First-principles data

- ytterbium oxyhydroxide (YbO(OH)) (P2_1/m, No. 11): r2SCAN meta-GGA slope of Eg versus pressure 5.4 meV/GPa, calculated band gap volume deformation potential -0.65 eV, calculated rate of change of the minimum vertical gap with the natural logarithm of volume -0.81 eV, logarithmic volume derivative of the magnetic moment 0.00, bulk modulus B 122 GPa